crystal  space group  case  theory  calculated Eg^dir [eV]
Al4P3As  Amm2  biaxially strained by -4.5% in the (010) plane, cell otherwise fixed  HSE06  1.531
YRhTe  F-43m  biaxially strained by -2.4% in the (111) plane, cell otherwise fixed  r2SCAN0  1.924